Simulation summary

compound; space group; case; theory; median speed (heat carriers along the best direction) [km/s]; median lifetime (heat carriers along the best direction) [ps]
AgAl3As2Te2; #115; for T = 600 K; r2SCAN+rVV10; 1.4; 3.5
manganese oxyhydroxide; #62; for T = 300 K; r2SCAN+U; 4.1; 9.1